First-principles data

- Ca2PBr (R-3m, no. 166): PET-OMAD-S (machine-learned potential) lowest zone-center optical phonon frequency (negative if imaginary) 76.13 cm^-1, average linear thermal expansion coefficient at 300 K 22.94 10⁻⁶/K, linear thermal expansion coefficient perpendicular to the c axis at 300 K 16.16 10⁻⁶/K, c-axis coefficient of thermal expansion (CTE) at 300 K 36.52 10⁻⁶/K, heat-capacity-weighted average of the mode Grüneisen parameters at 300 K 1.654, Cp at 300 K 97.16 J/(mol K)
- CaTiPt2Al (I-4m2, no. 119): PBEsol+DMFT Sommerfeld constant 11.325 mJ/(mol K²)
- Mn2Pd5Sb (Pbam): r2SCAN meta-GGA E_above_hull 18 meV per atom, cohesive energy of the solid 4.16 eV atom⁻¹, density of states at the Fermi energy 0.40 per eV per atom, Sommerfeld parameter γ from the bare DOS at EF 7.44 mJ/(mol K²), ρ 10.05 g/cm3, formation enthalpy with spin-orbit coupling -0.470 eV atom⁻¹
- NbVN2 (P-6, no. 174): PBEsol+DMFT Sommerfeld constant 0.684 mJ/(mol K²)
- Ti3MoMn2 (P4/mmm, no. 123): r2SCAN meta-GGA E_above_hull 24 meV per atom, cohesive energy of the solid 4.45 eV atom⁻¹, density of states at the Fermi energy 1.15 per eV per atom, Sommerfeld parameter γ from the bare DOS at EF 16.20 mJ/(mol K²), ρ 6.27 g/cm3
- TaVGa (Imma, no. 74): PBEsol+DMFT Sommerfeld constant 6.552 mJ/(mol K²)
- PdGaAl (F-43m, no. 216): r2SCAN meta-GGA E_above_hull 75 meV per atom, cohesive energy of the solid 4.05 eV atom⁻¹, density of states at the Fermi energy 0.35 per eV per atom, Sommerfeld parameter γ from the bare DOS at EF 2.49 mJ/(mol K²), ρ 6.56 g/cm3
- TaV5Mo6 (Immm, no. 71): r2SCAN meta-GGA E_above_hull 28 meV per atom, cohesive energy of the solid 5.54 eV atom⁻¹, density of states at the Fermi energy 0.64 per eV per atom, Sommerfeld parameter γ from the bare DOS at EF 18.1 mJ/(mol K²), ρ 9.51 g/cm3, formation enthalpy with spin-orbit coupling -0.121 eV atom⁻¹
- amorphous Ti49B31Ta20: r2SCAN meta-GGA (remark: a learned potential made the glass) vibrational entropy at 300 K 2.95 k_B per atom, zero-point energy (ZPE) 54.5 meV per atom
- (H3O)2KAlF6 (Pa-3, no. 205): r2SCAN meta-GGA S_vib(50 K) 22 J/(mol K), S_vib(100 K) 72 J/(mol K), S_vib(200 K) 170 J/(mol K), S_vib(298 K) 250 J/(mol K), S_vib(600 K) 432 J/(mol K), S_vib(1000 K) 594 J/(mol K)
- YTaIr (Imma, no. 74): r2SCAN meta-GGA E_above_hull 95 meV per atom, cohesive energy of the solid 7.02 eV atom⁻¹, density of states at the Fermi energy 0.66 per eV per atom, Sommerfeld parameter γ from the bare DOS at EF 4.68 mJ/(mol K²), ρ 12.95 g/cm3, formation enthalpy with spin-orbit coupling -0.634 eV atom⁻¹
- PtGe2Te2S2 (C2/m, no. 12): r2SCAN+rVV10 S_vib(50 K) 28.0 J/(mol K), S_vib(100 K) 84.7 J/(mol K), S_vib(200 K) 177.1 J/(mol K), S_vib(298 K) 240.8 J/(mol K), S_vib(600 K) 358.4 J/(mol K), S_vib(1000 K) 446.6 J/(mol K)